Q: What does r2SCAN give for Ge5Pb3 (Pm)?
A: The volume of the conventional unit cell is 474.5 Å³ and the number of formula units Z is 2.

Q: What does HSE06+D3 give for ScAlTeS2 (C2/m)?
A: The volume of the conventional unit cell is 1435 Å³ and the number of formula units Z is 12.

Task: estimate the HSE06 result for AgGa4Rh6Zn (I4/mmm).
Answer: unit-cell volume 332.1 Å³ and number of atoms in the cell 24

Q: What does PBEsol give for Ge3Sn (P-6m2)?
A: The cell volume V is 205.5 Å³ and the number of formula units Z is 2.

Task: estimate the r2SCAN result for Na6O6W (R-3).
Answer: unit cell volume (hexagonal axes, 39 atoms) 499.2 Å³

Task: estimate the PBE result for monoclinic NbO4Yb.
Answer: unit-cell volume 295.7 Å³ and number of formula units Z 4

Task: estimate the PBE+U result for NaFeTlO3 (Fddd).
Answer: unit cell volume 1237 Å³ and number of atoms in the cell 96

Q: What does MACE-MPA-0 (machine-learned potential) give for As2In3Sb (Cmc2_1)?
A: The cell volume V is 761.6 Å³ and the number of atoms in the cell is 24.

Q: What does r²SCAN+rVV10 give for MoSnTa2 (Fm-3m)?
A: The cell volume V (Z = 4) is 284.6 Å³.

Task: estimate the PBEsol result for BeCrN2 (P63/mmc).
Answer: volume of the conventional unit cell 56.05 Å³ and number of atoms in the cell 8

Task: estimate the r2SCAN result for InKTe (Pnma).
Answer: unit-cell volume (Z = 4) 467.0 Å³

Q: What does r2SCAN give for HfPtCuZn (F-43m)?
A: The unit-cell volume (Z = 4) is 247.3 Å³.